DFT results

Calculations on Cd₅HgS₃Te₂Se (Pm) with revPBE+D3(BJ) yield a cell volume (Z = 1) of 341.7 Å³. With PET-MAD-S 1.6 (machine-learned potential), we obtain for Ti₂TaZn₆ (P6/mmm) a cell volume of 133.9 Å³ and a number of atoms in the cell of 9. With DFT (LDA), we obtain for FeSe (P4/nmm) (remark: doubtful) a cell volume of 69.66 Å³ and a number of atoms in the cell of 4. Calculations on MgZn₂SSe₂ (I4̄m2) with PET-OMAD-S (machine-learned potential) yield a cell volume (12 atoms) of 269.0 Å³. With HSE06+D3, we obtain for Sn8(CNTe)(SCN)7F8 (Cm) a cell volume (80 atoms) of 1580 Å³. Calculations on CaPd₇Sb₂ (I4/mmm) with DFT-r2SCAN yield a cell volume (20 atoms) of 368.2 Å³. Calculations on RbKH₂I₄ (I422) with r²SCAN-L yield a cell volume of 572.8 Å³ and a number of formula units Z of 2. Calculations on Y₂O₃ (R3̄c) with DFT-PBEsol yield a cell volume (hexagonal axes, Z = 6) of 428.2 Å³ and a volume per atom of 14.27 Å³. Calculations on BeHgMg₂Te₄ (R3m) with DFT-r2SCAN yield a cell volume (hexagonal axes) of 751.7 Å³ and a number of formula units Z of 3. With DFT-r2SCAN, we obtain for Ta2VSn (Ama2) a cell volume (16 atoms) of 281.6 Å³. Calculations on Ta₃O₇ (I4̄m2) with DFT-r2SCAN yield a cell volume of 272.2 Å³, a number of formula units Z of 2 and a volume per atom of 13.61 Å³. With N12, we obtain for Sb₄Te₃ (R3̄m) a cell volume (hexagonal axes, Z = 3) of 667.4 Å³.